DFT results

- (100)-oriented tetragonal arsenic(V) oxide surface, 2 O termination above As, from the bulk band edges: r²SCAN surface electron affinity 7.31 eV
- lithium oxide (Li$_2$O) (space group Fm$\bar{3}$m), (110) facet, 8.1 Å thin film: HSE06 surface electron affinity 1.13 eV
- Ba3In2O6 (space group I4/mmm), (103) surface, ending in Ba over 2 O, from the bulk band edges: HSE06 surface electron affinity 1.71 eV
- (100)-oriented Zn$_2$Si$_2$As$_3$P surface (space group C2), half a plane of As termination above ZnSi, from the bulk band edges: r²SCAN surface electron affinity 4.06 eV
- Sr2Ca2As2O (space group I4/mmm), (001) surface, ending in Sr over As, from the bulk band edges: HSE06 surface electron affinity 1.54 eV
- (010)-oriented SnS$_2$O$_6$F$_2$ surface (space group P2$_1$/c), 2 O termination above S, OF and OF, from the bulk band edges: r²SCAN+rVV10 surface electron affinity 3.65 eV
- (010)-oriented Sr$_2$MnP$_3$O$_{11}$ surface (space group P2$_1$/c), Sr (out of SrMnPO$_3$) termination above O, O (out of PO$_3$), O, PO$_2$ (out of PO$_3$), MnPO (out of SrMnPO) and 2 O, from the bulk band edges: r²SCAN+U surface electron affinity 5.08 eV
- (101)-oriented aragonite-type neodymium orthoborate surface, 2 O termination above Nd, from the bulk band edges: HSE06 (remark: 4f levels left out) surface electron affinity 0.36 eV
- (110)-oriented bixbyite indium(III) oxide surface, In termination above 3 O, from the bulk band edges: r²SCAN surface electron affinity 4.68 eV [lab value: In2O3 (Ia-3): surface electron affinity 4.5 eV]
- (110)-oriented CdSb$_2$ surface (space group Pna2$_1$), Cd termination above CdSb$_2$, from the bulk band edges: HSE06 surface electron affinity 3.30 eV
- (001)-oriented Ba$_2$Sc$_2$B$_4$O$_{11}$ surface (space group C2/c), half a plane of Sc$_2$O$_2$ termination above O, from the bulk band edges: HSE06 surface electron affinity 0.84 eV
- (010)-oriented HgCd$_4$S$_5$ surface (space group Imm2), 10.3 Å thin film: WC surface electron affinity 4.42 eV
- (001)-oriented CrLiGe$_2$O$_6$ surface (space group C2/c), 10.2 Å thin film: HSE06 surface electron affinity 4.29 eV
- (201)-oriented PdRb$_2$H$_4$ surface (space group P4$_2$/mnm), H termination above half a plane of Rb, H and Pd, from the bulk band edges: r²SCAN surface electron affinity 1.31 eV
- Y2(CN2)3 (space group C2/m), (010) surface, ending in Y2(CN2)3 over Y2(CN2)3, from the bulk band edges: r²SCAN surface electron affinity 2.74 eV
- Ag2MgGeS4 (space group Pmn21), (010) surface, ending in Ag2S2 over GeS, from the bulk band edges: HSE06 surface electron affinity 3.99 eV
- C26H22Bi2Br6S4 (space group P-1), (010) surface, ending in Br (out of C2Br) over 2 Br, H, H, C, Bi, Bi, H, H and CHS, from the bulk band edges: r²SCAN+rVV10 surface electron affinity 3.57 eV
- (010)-oriented AgMoO$_6$P surface (space group P2$_1$/c), Ag termination above O and AgO, from the bulk band edges: HSE06 surface electron affinity 4.63 eV
- (001)-oriented Zn$_2$BO$_4$H surface (space group P2$_1$), H termination above O, from the bulk band edges: r²SCAN surface electron affinity 3.47 eV
- Ag2SiO3 (space group P212121), (011) surface, ending in half a plane of Ag over Ag, from the bulk band edges: r²SCAN surface electron affinity 4.42 eV
- (331)-oriented antifluorite dimagnesium carbide surface, Mg termination above C, from the bulk band edges: HSE06 surface electron affinity 2.54 eV
- (001)-oriented CdPb$_2$Te$_3$ surface (space group Immm), 6.6 Å thin film: HSE06 surface electron affinity 4.13 eV
- (010)-oriented BiTlRbCs surface (space group Imm2), 9.4 Å thin film: HSE06 surface electron affinity 2.14 eV
- (100)-oriented La$_4$N$_2$Se$_3$ surface (space group C2/c), half a plane of Se termination above Se and La, from the bulk band edges: HSE06 surface electron affinity 3.64 eV
- CrH16C8O2Br2 (space group P-1), (010) surface, ending in half a plane of H over half a plane of H and HC, from the bulk band edges: r²SCAN+rVV10 surface electron affinity 1.96 eV
- (010)-oriented Na$_5$Cl$_4$Br surface (space group C2/m), 8.0 Å thin film: r²SCAN surface electron affinity 1.55 eV
- (010)-oriented Zn$_2$BeS$_3$ surface (space group Imm2), 16.5 Å thin film: MGGAC surface electron affinity 2.89 eV
- (110)-oriented C$_3$H$_6$MnN$_4$O$_4$ surface (space group Pca2$_1$), H termination above H$_3$O, from the bulk band edges: r²SCAN+rVV10 surface electron affinity 2.58 eV
- In4S5Br, sheet, far pair: PBEsol (remark: doubtful) electron affinity 4.46 eV
- (110)-oriented AgNa$_2$As surface (space group Cmcm), Na termination above As, from the bulk band edges: HSE06 surface electron affinity 2.12 eV
- (21$\bar{3}$0)-oriented hexagonal GaYO$_3$ surface (space group P6$_3$cm), Ga0.5O (out of GaYO3) termination above half a plane of O, YGa0.5O (out of YGaO), half a plane of O and GaYO3, from the bulk band edges: r²SCAN surface electron affinity 2.55 eV
- germanium ditelluride (GeTe$_2$) (space group I$\bar{4}$2d), (100) facet, half a plane of Te termination above Ge, from the bulk band edges: r²SCAN+rVV10 surface electron affinity 4.35 eV